According to DFT (r2SCAN), Ga2Y [P6/mmm, No. 191] has a phonon energy below which half of the resistivity at 77 K lies of 9.1 meV. According to DFT (r2SCAN), Sn2Zr [Fddd, No. 70] has a phonon energy below which half of the resistivity at 77 K lies of 13 meV.